According to HSE, lithium vanadium oxide (LiVO2) [C2/m, #12] (temperature: 300) (remark: without scattering by spins) has a lattice thermal conductivity (LTC) along the highest-LTC direction, HSE06-BTE, 300 K of 12.29 W/m·K, a Tr(κL)/3 of the isotope-pure crystal at 300 K from the phonon Boltzmann equation with HSE06 of 9.68 W/m·K, an a-axis lattice thermal conductivity at 300 K (BTE, HSE06) of 11.41 W/m·K, a HSE06 phonon thermal conductivity in the b direction at 300 K from Boltzmann transport theory of 12.29 W/m·K and a κL,c (300 K, BTE, HSE06) of 5.73 W/m·K. According to HSE, cubic pyrochlore yttrium pyrogermanate (temperature: 300) has a lattice thermal conductivity (LTC) along the highest-LTC direction, HSE06-BTE, 300 K of 6.33 W/m·K, a Tr(κL)/3 of the isotope-pure crystal at 300 K from the phonon Boltzmann equation with HSE06 of 6.35 W/m·K, a τ_4ph⁻¹/τ_tot⁻¹ for heat-carrying phonons at T = 300 K (HSE06, Boltzmann equation) of 13.0 %, a phonon mean-free-path at a normalised accumulated thermal conductivity of 0.5 at 300 K (Peierls–Boltzmann equation, HSE06) of 41.0 nm, an a-axis lattice thermal conductivity at 300 K (BTE, HSE06) of 6.33 W/m·K and a HSE06 phonon thermal conductivity in the b direction at 300 K from Boltzmann transport theory of 6.33 W/m·K. At the HSE level, Na2PrIO6 [P21/c, #14] shows a lattice thermal conductivity (LTC) along the highest-LTC direction, HSE06-BTE, 300 K of 1.28 W/m·K. At the HSE level, AgGaTe2 [I-42d] (temperature: 300) shows a lattice thermal conductivity (LTC) along the highest-LTC direction, HSE06-BTE, 300 K of 2.09 W/m·K, a Tr(κL)/3 of the isotope-pure crystal at 300 K from the phonon Boltzmann equation with HSE06 of 2.10 W/m·K, a τ_4ph⁻¹/τ_tot⁻¹ for heat-carrying phonons at T = 300 K (HSE06, Boltzmann equation) of 21.5 %, a phonon mean-free-path at a normalised accumulated thermal conductivity of 0.5 at 300 K (Peierls–Boltzmann equation, HSE06) of 102.1 nm, an a-axis lattice thermal conductivity at 300 K (BTE, HSE06) of 2.09 W/m·K and a HSE06 phonon thermal conductivity in the b direction at 300 K from Boltzmann transport theory of 2.09 W/m·K. In experiments on AgGaTe2 (I-42d), the thermal conductivity is 1 W/(m K) (chalcopyrite, 300 K). At the HSE level, Lu2O2(O2) [P21/c, #14] (temperature: 300) shows a lattice thermal conductivity (LTC) along the highest-LTC direction, HSE06-BTE, 300 K of 13.17 W/m·K, a Tr(κL)/3 of the isotope-pure crystal at 300 K from the phonon Boltzmann equation with HSE06 of 11.87 W/m·K, a τ_4ph⁻¹/τ_tot⁻¹ for heat-carrying phonons at T = 300 K (HSE06, Boltzmann equation) of 3.6 %, a phonon mean-free-path at a normalised accumulated thermal conductivity of 0.5 at 300 K (Peierls–Boltzmann equation, HSE06) of 63.7 nm, an a-axis lattice thermal conductivity at 300 K (BTE, HSE06) of 13.04 W/m·K and a HSE06 phonon thermal conductivity in the b direction at 300 K from Boltzmann transport theory of 12.23 W/m·K. At the HSE level, AgMgInSe3 [C222] (temperature: 300) shows a lattice thermal conductivity (LTC) along the highest-LTC direction, HSE06-BTE, 300 K of 1.72 W/m·K, a Tr(κL)/3 of the isotope-pure crystal at 300 K from the phonon Boltzmann equation with HSE06 of 1.60 W/m·K, a τ_4ph⁻¹/τ_tot⁻¹ for heat-carrying phonons at T = 300 K (HSE06, Boltzmann equation) of 25.8 %, a phonon mean-free-path at a normalised accumulated thermal conductivity of 0.5 at 300 K (Peierls–Boltzmann equation, HSE06) of 67.8 nm, an a-axis lattice thermal conductivity at 300 K (BTE, HSE06) of 1.32 W/m·K and a HSE06 phonon thermal conductivity in the b direction at 300 K from Boltzmann transport theory of 1.71 W/m·K.